CuLi in P4/mmm, No. 123 / DFT (PBE) (remark: doubtful: the cell and its end members may not have kept one structure) / enthalpy of mixing ΔH$_{mix}$ with respect to pure Fm$\bar{3}$m lithium and Fm$\bar{3}$m copper -20.71 meV/atom